Computed values

Q: What does r2SCAN give for hexagonal Ir3PtSb4 [P63/mmc, #194]?
A: The atomic volume is 19.9 Å³/atom.

Task: estimate the r2SCAN+D3(BJ)-ATM+SOC result for monoclinic InAl2GaAsBi3 [Pm, #6] (under 3 GPa).
Answer: atomic volume 29.1 Å³/atom

Q: What does PBEsol give for orthorhombic LaCrC2 [Amm2, #38] (under 8 GPa)?
A: The atomic volume is 13.4 Å³/atom.

Task: estimate the LDA result for HfPt5In [P4/mmm].
Answer: atomic volume 16.9 Å³/atom

Task: estimate the r2SCAN+rVV10 result for a substitutionally disordered alloy of Pt0.048Sn0.952Se2 [P-3m1, #164].
Answer: atomic volume 26.1 Å³/atom

Q: What does r2SCAN give for Ra2CaSeO6 [Fm-3m]?
A: The atomic volume is 14.4 Å³/atom.

Q: What does LDA give for rhombohedral MgCd3Ge8 [R-3m, #166]?
A: The atomic volume is 21.2 Å³/atom.

Task: estimate the r2SCAN result for trigonal MgCd2S3 [P3m1, #156].
Answer: atomic volume 24.5 Å³/atom